Simulation summary

Formula  Space group  Functional  Result
monoclinic Ni₃ZnB₂  C2/m  PBE  conventional cell volume (Z = 4) 227.3 Å³; volume per atom 9.470 Å³
Cu  Fm$\bar{3}$m  r2SCAN  cell volume V 45.73 Å³; number of atoms in the cell 4; volume per atom 11.43 Å³
BaScCuTe3  P21/m  PBEsol  unit cell volume 351.4 Å³; number of atoms in the cell 12
CsTi28B32O8N8  R-3m  r2SCAN+rVV10  volume of the conventional unit cell (hexagonal axes, 231 atoms) 2335 Å³
Rh$_3$IrAl$_4$  P4/mmm  HSE06  volume of the unit cell 105.0 Å³; number of formula units Z 1
Cu$_2$GaAlSe$_4$  I$\bar{4}$  PET-OMAD-S+D3(BJ) (machine-learned potential)  volume of the conventional unit cell 331.2 Å³; number of formula units Z 2
anti-CdI2-type Ta$_2$C  -  HSE06+D3  unit cell volume 39.90 Å³; number of atoms in the cell 3
C$_6$Br$_6$  P2$_1$/c  rVV10  volume of the unit cell (24 atoms) 512.6 Å³; volume per atom 21.36 Å³